Compound  Space group  Functional  Resistivity at 300 K of a square wire 8 nm wide in r2SCAN [μΩ cm]
Zr2NH2  P-3m1  r2SCAN  24.5
MoZnGa2  I4/mmm  r2SCAN  42.8